Calculated properties

Crystal & Symmetry & Case & observed & Functional & Remark & Result \\
\hline
GeSi$_2$Se$_6$ & C2/c & - & - & r²SCAN and r²SCAN+rVV10 & - & ω$_{LO}$,max 474 1/cm \\
orthorhombic silver sulphate & - & - & - & r2SCAN & - & centre of the most intense infrared absorption band 1039 1/cm; maximum IR mode intensity 1081 km/mol; total integrated IR intensity 3695 km/mol; ω$_{LO}$,max 1122 1/cm \\
GaAl$_2$N$_3$ & Cc & Si$_\text{Al}$, 4a position (0.5, 0.08, 0.5), optimal growth conditions for forming this defect & - & r²SCAN with HSE06 band edges & - & defect formation enthalpy with the Fermi energy at midgap -0.47 eV \\
HfS2 on PtTeSe & - & - & - & r²SCAN+rVV10 & - & E$_b$ 14.3 meV Å⁻²; interlayer distance d 3.34 Å; interfacial dipole 0.00624 eV \\
NiFeTe & P$\bar{3}$m1 & - & - & r²SCAN+rVV10 & - & density of states at the Fermi energy including spin-orbit interaction 0.51 per eV per atom \\
monolayer MoSi2N4 on Nb(100) & - & - & - & r²SCAN+rVV10 & - & ideal work of separation (unrelaxed) 0.769 J m-2; monolayer–substrate separation 2.52 Å; contact work function 3.65 eV; change in E$_{vac}$ after adding the 2D layer -0.240 eV \\
beta-arsenic tritelluride & - & - & As2Te3 (C2/m): electron mass = 0.36 m_e (300 K) & r²SCAN+rVV10 & - & effective mass of electrons 0.08 m_0 \\
NbRu2Ni & P4/mmm & - & - & PBEsol & - & V/N 13.5 Å³/atom \\
La$_4$Fe$_3$IrSi$_4$ & P$\bar{4}$m2 & - & - & r2SCAN & - & V/N 20.7 Å³/atom \\
In$_2$SbSe & P4/mmm & - & - & r²SCAN+rVV10 & metallic, and in good metals electrons carry most of the heat & electronic contribution to the thermal conductivity (WF law, PBEsol, 300 K) 37 W/mK; bulk modulus divided by modulus of rigidity 1.88; longitudinal speed of sound 3.92 km/s; S-wave velocity V$_S$ 2.19 km/s; average sound velocity 2.43 km/s; T$_D$ 244 K; minimal lattice thermal conductivity (k$_{min}$) 0.52 W/mK \\
CuPtSbS$_3$ & P2$_1$2$_1$2$_1$ & - & - & r²SCAN+rVV10 & - & ΔH$_f$ -0.43 eV atom⁻¹ \\
1T-zirconium diselenide & P$\bar{3}$m1 & - & - & B3LYP & it relaxed far from the starting structure & V/N 41.3 Å³/atom \\
Ca4Ag3Au & Pmm2 & - & - & r2SCAN & - & B$_0$ 42 GPa \\
InSbS & C2/m & - & - & HSE06 & - & calculated bandgap energy 1.41 eV \\
tin(IV) sulfide & R$\bar{3}$m & O$_\text{S}$, 6c site (0, 0, 0.14), most favorable growth conditions for this defect & - & r²SCAN+rVV10 with HSE06 band edges & - & formation energy at the VBM for charge state +2 0.71 eV; formation energy at the VBM for charge state +1 0.68 eV; formation energy at the VBM for charge state 0 0.70 eV \\
LaY$_2$Ir$_7$Cu$_2$ & R$\bar{3}$m & - & - & r2SCAN & - & small-sphere absorption in water over the 400–700 nm range 13 μm²/μm³; small-sphere absorption in water over the 700–1350 nm range 3.0 μm²/μm³ \\